Calculated properties

With AMSET without the carriers' screening of phonons (r2SCAN's bands fitted to HSE06's, with spin-orbit coupling), we obtain for rucklidgeite (PbBi$_2$Te$_4$) (R$\bar{3}$m) a thermoelectric power from AMSET for 10¹⁹ electrons/cm³ at 900 K of -39 uV/K, a polar optical phonon scattering rate of electrons in the pure crystal at 900 K of 109.5 per ps, a POP share of the total electron scattering rate at 900 K (pure crystal) of 89 % and an AMSET n-type conductivity at 900 K for n = 10¹⁹ cm⁻³ of 341 S/cm.
Calculations on Ga$_3$Te$_2$Se (Cmcm) (temperature: 900, bands: hse06, carriers: electrons, doping: 19) with AMSET without the carriers' screening of phonons (r2SCAN's bands fitted to HSE06's, with spin-orbit coupling) yield a thermoelectric power from AMSET for 10¹⁹ electrons/cm³ at 900 K of -380 uV/K, an n-type PF_max at 900 K (AMSET, best axis) of 27.7 μW/(cm K²) and a ratio of the maximum n-type power factor along the best axis to the worst-axis power factor at the same carrier concentration (AMSET, 900 K) of 2.1.